Calculated properties

Crystal; Symmetry; Functional; Remark; Mixing energy relative to Sn₃GeTe₄ and Sn₃GeSe₄ in the P4/mmm structure [meV atom⁻¹]
ordered Sn₀.₇₅Ge₀.₂₅Te₀.₁₂₅Se₀.₈₇₅; I4/mmm, No. 139; HSE06; doubtful: it includes the strain energy of another functional's geometry; -0.567